Calculated properties

[hybrid DFT (HSE06)] (100)-oriented CoMnSn₄ surface in I422, thickness t = 9.6 Å (remark: doubtful): E_vac − E_F = 4.24 eV
[r2SCAN+rVV10] (10-11)-oriented Bi₄La₈SbTe₃ surface in R-3m, terminated by half a layer of Bi₂Te₂, with 4 La beneath: E_vac − E_F = 4.27 eV
[DFT (PBEsol)] (100)-oriented IrLaPtSi₂ surface in P4/nmm, thickness t = 8.4 Å: E_vac − E_F = 4.21 eV
[rMS-RPBEl] (110)-oriented AlTi₂W surface in P4/mmm, thickness t = 6.8 Å: E_vac − E_F = 4.47 eV
[DFT (r2SCAN)] Nb4GaC2 in P63/mmc, (10-11) surface: E_vac − E_F = 3.99 eV
[DFT (r2SCAN)] (110)-oriented HfMoN surface in P4/nmm, thickness t = 9.0 Å: E_vac − E_F = 3.65 eV
[DFT (r2SCAN)] (101)-oriented GeNiTm surface in Pnma, spin-restricted: E_vac − E_F = 3.18 eV
[DFT (r2SCAN)] (100)-oriented S₅Ta₃ surface in P1, S-terminated, with TaS, S, S, Ta and TaS beneath: E_vac − E_F = 4.85 eV
[DFT (LDA)] CuMnBiSe3 in P21/m, (100) surface, 15.1 Å film (remark: not the ground state): E_vac − E_F = 4.68 eV
[DFT (PBEsol)] Hf₂S₄SeTa₂Te₃, two-dimensional structure (remark: doubtful): E_vac − E_F = 4.76 eV
[r2SCAN+rVV10] CsMo3Te3 in P63/m, (12-30) surface: E_vac − E_F = 3.45 eV
[DFT (r2SCAN)] (011)-oriented LiN₄Nb₂Ta surface in Pmma: E_vac − E_F = 3.58 eV
[DFT (r2SCAN)] (101)-oriented Fe₄Pt surface in I4/m: E_vac − E_F = 4.03 eV
[hybrid DFT (HSE06)] (110)-oriented CoPt₂ surface in I4/mmm, thickness t = 9.6 Å: E_vac − E_F = 5.10 eV
[DFT (r2SCAN)] (10-11)-oriented BPrPt₄ surface in P6/mmm, terminated by half a layer of Pr, with B beneath: E_vac − E_F = 4.23 eV
[DFT (r2SCAN)] (100)-oriented Al₅Ir₄Pt surface in P4/mmm, terminated by 3 Al (out of 5 Al), with Ir₄Pt beneath: E_vac − E_F = 3.86 eV
[DFT (PBEsol)] Mg2Zn3Al2, (010) film, about 10 Å thick (on the ordered crystal's own axes), with Ag for the outermost Mg (remark: doubtful): E_vac − E_F = 4.42 eV
[DFT (r2SCAN)] (111)-oriented Heusler AlNbRu₂ surface, terminated by half a layer of Nb, with Ru beneath: E_vac − E_F = 3.42 eV
[DFT (r2SCAN)] (100)-oriented Ge₇Ni₄Ti₄ surface in I4/mmm, spin-restricted: E_vac − E_F = 4.78 eV
[DFT (r2SCAN)] (110)-oriented CeNi₂Sn₂ surface in P4/nmm: E_vac − E_F = 3.88 eV
[DFT (PBEsol)] (010)-oriented CuV₉ surface in Cmmm, thickness t = 4.0 Å: E_vac − E_F = 4.54 eV
[DFT (r2SCAN)] (110)-oriented C₄NbZr₄ surface in I4/m, Nb-terminated, with ZrC beneath: E_vac − E_F = 2.78 eV
[DFT (r2SCAN)] (100)-oriented Mn₅Si₂ surface in P4₁2₁2, Mn-terminated, with Si beneath: E_vac − E_F = 4.02 eV
[DFT (PBEsol)] (10-10)-oriented BaGa₂Ir surface in P6₃/mmc, thickness t = 3.7 Å: E_vac − E_F = 3.35 eV